Q: What does r2SCAN meta-GGA give for Ti₄IrPd in P4/mmm?
A: The elastic constant C11 is 279 GPa, the elastic constant C12 is 114 GPa, the elastic constant C13 is 142 GPa, the elastic constant C33 is 192 GPa, the elastic constant C44 is 106 GPa and the elastic constant C66 is 87.8 GPa.

Q: What does r2SCAN meta-GGA give for Pd₂CuBi in Fm-3m?
A: The elastic constant C11 is 133 GPa, the elastic constant C12 is 126 GPa and the elastic constant C44 is 31.0 GPa.